We ran r2SCAN+rVV10 on tetragonal Si3Ge (110) [diamond structure (100)] grown on tetragonal WO3 (001) and found that its work of separation W_sep is 1.46 J/m2 and its shortest interatomic distance across the interface is 1.66 Å.